Q: What does DFT-r2SCAN give for GaO [Pbca]?
A: The unit-cell volume (Z = 8) is 229.8 Å³.

Task: estimate the DFT-PBEsol result for ZrPd2Cu [I4/mmm].
Answer: unit-cell volume 121.3 Å³ and number of formula units Z 2

Q: What does PET-OMat-S (machine-learned potential) give for Y4RuAg3 [P4/mmm]?
A: The unit-cell volume is 183.7 Å³ and the number of atoms in the cell is 8.

Q: What does PET-OMAD-S (machine-learned potential) give for AsBaPPd₂ [Cm]?
A: The unit-cell volume (10 atoms) is 205.8 Å³.

Task: estimate the r2SCAN+rVV10 result for Bi₂O₆ZnZr [Cmc2₁].
Answer: unit-cell volume 539.6 Å³ and number of formula units Z 4

Q: What does DFT-PBEsol give for GaPt₂Zn₂ [P-3m1]?
A: The unit-cell volume (5 atoms) is 79.90 Å³.

Q: What does DFT-r2SCAN give for In₂O₉Sc₄ [P-3c1]?
A: The unit-cell volume is 361.5 Å³ and the number of atoms in the cell is 30.

Q: What does r2SCAN+rVV10 give for MnSe₃Zr [P-1]?
A: The unit-cell volume (10 atoms) is 237.4 Å³.

Task: estimate the DFT-HSE06 result for Ba3La4O9 [R3].
Answer: unit-cell volume (hexagonal axes) 941.1 Å³ and number of atoms in the cell 48

Q: What does SevenNet-0+D3(BJ) (machine-learned potential) give for As₂Ga₄InSb₃ [Imm2]?
A: The unit-cell volume is 547.4 Å³ and the number of formula units Z is 2.

Task: estimate the PET-MAD-S 1.6 (machine-learned potential) result for Cu2ZnSnS4 [I-4].
Answer: unit-cell volume (16 atoms) 318.1 Å³ and volume per atom 19.88 Å³

Task: estimate the DFT-PBEsol result for LaYScAlO6 [I-4].
Answer: unit-cell volume 229.1 Å³ and number of formula units Z 2

Q: What does r2SCAN+rVV10 give for ZrSeS2 [Pm]?
A: The unit-cell volume is 174.6 Å³ and the number of atoms in the cell is 8.

Q: What does DFT-PBEsol give for antiferrodistortive O₃SrTi?
A: The unit-cell volume is 236.6 Å³ and the number of formula units Z is 4.

Task: estimate the DFT-PBEsol result for alpha-AuTi3 [Pm-3m].
Answer: unit-cell volume 64.83 Å³, number of formula units Z 1 and volume per atom 16.21 Å³

Task: estimate the DFT-r2SCAN result for Ir₄Ni₃Os₂ [P4/mmm].
Answer: unit-cell volume (18 atoms) 234.5 Å³

Q: What does r2SCAN+U give for AlCrGeNiO₆ [R3]?
A: The unit-cell volume (hexagonal axes, 30 atoms) is 279.3 Å³.

Task: estimate the HISS result for Ca₂GaPt₂ [C2/m].
Answer: unit-cell volume (10 atoms) 213.2 Å³

Task: estimate the r2SCAN+D4 result for W2MoS6 [Cmcm].
Answer: unit-cell volume (36 atoms) 655.6 Å³

Q: What does DFT-PBEsol give for N₃RuTa₂ [P-62m]?
A: The unit-cell volume is 65.14 Å³, the number of atoms in the cell is 6 and the volume per atom is 10.86 Å³.

Task: estimate the DFT-r2SCAN result for BaBe₄P₄Sr [C2/m].
Answer: unit-cell volume (20 atoms) 349.6 Å³

Task: estimate the DFT-r2SCAN result for gudmundite (FeSSb).
Answer: unit-cell volume 197.2 Å³ and number of formula units Z 4

Task: estimate the rev-vdW-DF2 result for C₈Si₅Ti₃ [P3m1].
Answer: unit-cell volume (16 atoms) 183.4 Å³

Task: estimate the PET-MAD-S 1.6 (machine-learned potential) result for cubic double perovskite Ba₂O₆WZn.
Answer: unit-cell volume (40 atoms) 536.4 Å³